Computed values

r²SCAN gives Cu8Sn (space group I4/mmm) a hyperbolic window width ΔE of 0.00 eV, a C* value in CIELAB colour space of 15, a lightness L* of 85, a red–green coordinate a* of 8, a CIE 1976 colour parameter b* of 12 and a lowest plasma energy Ep over electric-field directions of 7.64 eV.
r²SCAN predicts that Li2PtAl (space group F-43m) has a hyperbolic window width ΔE of 0.00 eV, a C* value in CIELAB colour space of 7, a lightness L* of 90, a red–green coordinate a* of 1, a CIE 1976 colour parameter b* of 7 and a lowest plasma energy Ep over electric-field directions of 7.56 eV.
r²SCAN gives ordered Sr0.5Ca0.5Cu2As2 (space group P4mm) a hyperbolic window width ΔE of 0.50 eV, a C* value in CIELAB colour space of 8, a lightness L* of 64, a red–green coordinate a* of -1, a CIE 1976 colour parameter b* of -8 and a lowest plasma energy Ep over electric-field directions of 2.50 eV.
r²SCAN predicts that BaGa4 (space group I4/mmm) has a hyperbolic window width ΔE of 0.00 eV, a C* value in CIELAB colour space of 4, a lightness L* of 81, a red–green coordinate a* of 1, a CIE 1976 colour parameter b* of -3 and a lowest plasma energy Ep over electric-field directions of 3.56 eV.
r²SCAN predicts that CsRh2P2 (space group I4/mmm) has a hyperbolic window width ΔE of 0.31 eV, a C* value in CIELAB colour space of 9, a lightness L* of 65, a red–green coordinate a* of -3, a CIE 1976 colour parameter b* of -9 and a lowest plasma energy Ep over electric-field directions of 1.12 eV.
r²SCAN gives tin triphosphide (SnP3) (space group R-3m) a hyperbolic window width ΔE of 0.29 eV, a C* value in CIELAB colour space of 5, a lightness L* of 70, a red–green coordinate a* of 1, a CIE 1976 colour parameter b* of -5 and a lowest plasma energy Ep over electric-field directions of 3.21 eV.
r²SCAN+rVV10 gives InTe2 (space group P-3m1) a hyperbolic window width ΔE of 0.00 eV, a C* value in CIELAB colour space of 6, a lightness L* of 82, a red–green coordinate a* of -1, a CIE 1976 colour parameter b* of -6 and a lowest plasma energy Ep over electric-field directions of 5.23 eV.
r²SCAN predicts that Ca2GaSiC6 (space group R3m) has a hyperbolic window width ΔE of 0.00 eV, a C* value in CIELAB colour space of 11, a lightness L* of 65, a red–green coordinate a* of 10, a CIE 1976 colour parameter b* of -5 and a lowest plasma energy Ep over electric-field directions of 3.11 eV.
r²SCAN gives Li7Pt4SnSb3 (space group R3m) a hyperbolic window width ΔE of 0.00 eV, a C* value in CIELAB colour space of 55, a lightness L* of 82, a red–green coordinate a* of 7, a CIE 1976 colour parameter b* of 54 and a lowest plasma energy Ep over electric-field directions of 5.32 eV.
r²SCAN predicts that BaAg2Ge2 (space group I4/mmm) has a hyperbolic window width ΔE of 0.00 eV, a C* value in CIELAB colour space of 1, a lightness L* of 71, a red–green coordinate a* of -1, a CIE 1976 colour parameter b* of 0.00 and a lowest plasma energy Ep over electric-field directions of 4.63 eV.
r²SCAN+rVV10 predicts that CaZnSb2 (space group I4/mmm) has a hyperbolic window width ΔE of 1.17 eV, a C* value in CIELAB colour space of 14, a lightness L* of 67, a red–green coordinate a* of 1, a CIE 1976 colour parameter b* of -14 and a lowest plasma energy Ep over electric-field directions of 0.86 eV.
r²SCAN+rVV10 gives SrIn2 (space group P63/mmc) a hyperbolic window width ΔE of 0.00 eV, a C* value in CIELAB colour space of 5, a lightness L* of 86, a red–green coordinate a* of 0.00, a CIE 1976 colour parameter b* of 5 and a lowest plasma energy Ep over electric-field directions of 1.20 eV.
r²SCAN+rVV10 gives tin antimonide (SnSb) (space group P-3m1) a hyperbolic window width ΔE of 0.00 eV, a C* value in CIELAB colour space of 0.00, a lightness L* of 95, a red–green coordinate a* of 0.00, a CIE 1976 colour parameter b* of 0.00 and a lowest plasma energy Ep over electric-field directions of 5.33 eV.
r²SCAN predicts that Sc4Zr4Pt7Cu (space group P-43m) has a hyperbolic window width ΔE of 0.00 eV, a C* value in CIELAB colour space of 34, a lightness L* of 77, a red–green coordinate a* of -2, a CIE 1976 colour parameter b* of 34 and a lowest plasma energy Ep over electric-field directions of 5.23 eV.
r²SCAN+rVV10 gives Pt2InSe3 (space group P-3m1) a hyperbolic window width ΔE of 0.00 eV, a C* value in CIELAB colour space of 1, a lightness L* of 73, a red–green coordinate a* of 0.00, a CIE 1976 colour parameter b* of -1 and a lowest plasma energy Ep over electric-field directions of 2.47 eV.
r²SCAN gives palladium(IV) oxide (PdO2) (space group P4_2/mnm) a hyperbolic window width ΔE of 0.00 eV, a C* value in CIELAB colour space of 10, a lightness L* of 64, a red–green coordinate a* of -8, a CIE 1976 colour parameter b* of -7 and a lowest plasma energy Ep over electric-field directions of 2.98 eV.
r²SCAN predicts that Pt3Al4 (space group P4/mmm) has a hyperbolic window width ΔE of 0.00 eV, a C* value in CIELAB colour space of 16, a lightness L* of 80, a red–green coordinate a* of 5, a CIE 1976 colour parameter b* of 15 and a lowest plasma energy Ep over electric-field directions of 6.48 eV.
r²SCAN predicts that Cr3Si-type Ti3Hg has a hyperbolic window width ΔE of 0.00 eV, a C* value in CIELAB colour space of 11, a lightness L* of 83, a red–green coordinate a* of -2, a CIE 1976 colour parameter b* of 11 and a lowest plasma energy Ep over electric-field directions of 2.52 eV.
r²SCAN+rVV10 predicts that monoclinic niobium(IV) telluride (space group C2/m) has a hyperbolic window width ΔE of 0.00 eV, a C* value in CIELAB colour space of 1, a lightness L* of 70, a red–green coordinate a* of 1, a CIE 1976 colour parameter b* of 1 and a lowest plasma energy Ep over electric-field directions of 1.21 eV.
r²SCAN+rVV10 gives BaPt (space group P6_3/mmc) a hyperbolic window width ΔE of 0.24 eV, a C* value in CIELAB colour space of 6, a lightness L* of 63, a red–green coordinate a* of 3, a CIE 1976 colour parameter b* of -5 and a lowest plasma energy Ep over electric-field directions of 2.29 eV.
r²SCAN predicts that SrHg2 (space group Imma) has a hyperbolic window width ΔE of 0.00 eV, a C* value in CIELAB colour space of 7, a lightness L* of 78, a red–green coordinate a* of 6, a CIE 1976 colour parameter b* of 4 and a lowest plasma energy Ep over electric-field directions of 3.62 eV.
r²SCAN gives ScZr2CTe (space group Cmcm) a hyperbolic window width ΔE of 0.00 eV, a C* value in CIELAB colour space of 8, a lightness L* of 71, a red–green coordinate a* of 4, a CIE 1976 colour parameter b* of 7 and a lowest plasma energy Ep over electric-field directions of 2.39 eV.
r²SCAN gives Lu3B2N4 (space group Immm) a hyperbolic window width ΔE of 0.70 eV, a C* value in CIELAB colour space of 11, a lightness L* of 49, a red–green coordinate a* of -1, a CIE 1976 colour parameter b* of -11 and a lowest plasma energy Ep over electric-field directions of 1.83 eV.
r²SCAN+rVV10 predicts that NaBaPo3 (space group Cmcm) has a hyperbolic window width ΔE of 2.88 eV, a C* value in CIELAB colour space of 4, a lightness L* of 70, a red–green coordinate a* of -3, a CIE 1976 colour parameter b* of 3 and a lowest plasma energy Ep over electric-field directions of 0.76 eV.